{"compound": "SrSiF6", "space_group": "Fm-3m", "method": "DFT-r2SCAN", "conventional cell volume (Z = 4) [Å³]": 551.4}
{"compound": "Hf2VPtSi4", "space_group": "Pm", "method": "DFT-r2SCAN", "volume of the conventional unit cell (Z = 1) [Å³]": 127.5}
{"compound": "DyWO4", "space_group": "Cmmm", "method": "DFT-r2SCAN", "cell volume V [Å³]": 156.9, "number of atoms in the cell": 12}
{"compound": "ScGaTe2H2", "space_group": "Pmm2", "method": "DFT (LDA)", "cell volume [Å³]": 104.3, "number of formula units Z": 1}
{"compound": "Mg2SeTe", "space_group": "R3m", "method": "DFT-r2SCAN", "unit cell volume (hexagonal axes) [Å³]": 357.4, "number of formula units Z": 3}
{"compound": "RhTi4Al5", "space_group": "P4/mmm", "method": "PET-MAD-S 1.6 (machine-learned potential)", "unit cell volume [Å³]": 155.9, "number of formula units Z": 1}
{"compound": "Pb4SO3", "space_group": "P-43m", "method": "MACE-MPA-0 (machine-learned potential)", "volume of the unit cell (Z = 1) [Å³]": 204.1}
{"compound": "SrCa2Cu9", "space_group": "R-3m", "method": "PET-OMat-S (machine-learned potential)", "volume of the conventional unit cell (hexagonal axes, 36 atoms) [Å³]": 602.4}
{"compound": "Mg2CuGe2", "space_group": "C2/m", "method": "DFT-r2SCAN", "volume of the unit cell (Z = 4) [Å³]": 351.0}
{"compound": "ZnNi2O4", "space_group": "I41/a", "method": "DFT-r2SCAN", "cell volume (28 atoms) [Å³]": 274.1}
{"compound": "TaPdCu", "space_group": "P-6m2", "method": "DFT-HSE06", "unit cell volume [Å³]": 44.16, "number of atoms in the cell": 3}
{"compound": "ordered Ba0.25Ca0.75Pb2", "space_group": "R32", "method": "DFT-HSE06", "unit cell volume (hexagonal axes) [Å³]": 1340, "number of atoms in the cell": 36}
{"compound": "Rb4H4TeS3", "space_group": "Cm", "method": "DFT-PBEsol", "cell volume V [Å³]": 591.5, "number of atoms in the cell": 24, "volume per atom [Å³]": 24.65}
{"compound": "gamma′-Ni3Al", "space_group": "Pm-3m", "method": "MACE-MPA-0 (machine-learned potential)", "unit cell volume [Å³]": 45.17, "number of atoms in the cell": 4}
{"compound": "RbPd2P2", "space_group": "P4/mmm", "method": "DFT-r2SCAN", "cell volume V [Å³]": 113.8, "number of formula units Z": 1}
{"compound": "Sr2SnO4", "space_group": "Cmce", "method": "MACE-MPA-0 (machine-learned potential)", "unit cell volume [Å³]": 429.5, "number of formula units Z": 4}